Calculated properties

* BiLiMn in #129: r²SCAN (remark: not the ground state) E_f -0.24 eV per atom